1. TiAl on a N-terminated diamond(110) substrate: r²SCAN interfacial energy per unit area (γ_int) 3.56 J m⁻²
2. Nb3Ir on a ZnO(10-10) substrate: r²SCAN interfacial energy per unit area (γ_int) 0.57 J m⁻²